Computed values

* tetragonal ZrAuAg (#107): PET-OMAD-S (machine-learned potential) conventional cell volume (Z = 2) 109.2 Å³